First-principles data

orthorhombic Zr₃NiIr₂Ga₂Al [Amm2] / r2SCAN / lightness in the CIE L*a*b* color space 78 / a* coordinate in CIELAB color space -1 / color parameter b* 0.00 / colour coordinate C* (CIELAB) 1
monoclinic Rb₂La₂CeS₆ [C2/m] / r²SCAN+rVV10 / splitting of the top two valence bands 0.10 eV